Calculated properties

Calculations on the (12-35) face of La2(CN2)3 (R-3c) with r²SCAN (remark: perhaps lowered by a distortion) yield a surface energy of 0.6 J/m². With r²SCAN, we obtain for the (100) face of Fe6AlGe (P4/mmm) a surface energy of 2.2 J/m². Calculations on the (110) face of Na2SnSe2S (C2/m) with r²SCAN yield a surface energy of 0.4 J/m². Calculations on the (001) face of BaAu2SnS4 (C2221) with r²SCAN yield a surface energy of 0.4 J/m². With PBEsol, we obtain for the (10-11) face of TiWRe2 (R-3m) a surface energy of 3.7 J/m². With r²SCAN, we obtain for the (112) face of LiBeGaAs2 (P-4m2) a surface energy of 0.6 J/m². With r²SCAN+rVV10, we obtain for the (001) face of molybdenum digermanide (Pnma) a surface energy of 2.0 J/m². Calculations on the (112) face of Cu5S4 (I-42m) with r²SCAN yield a surface energy of 0.5 J/m². With r²SCAN, we obtain for the (100) face of CoPdSi (P4/nmm) (film thickness 3.5 Å) a surface energy of 1.9 J/m². With r²SCAN, we obtain for the (001) face of Sc3Pt2Ga4 (C2/m) (Ga termination above Sc) a surface energy of 1.4 J/m². Calculations on the (111) face of Mg4Rh7P6 (Im-3m) with r²SCAN yield a surface energy of 1.3 J/m². With r²SCAN, we obtain for the (0001) surface of Ca3Mg2Cu2As4 (P-3m1) (ending in Mg over As) a surface energy of 0.7 J/m².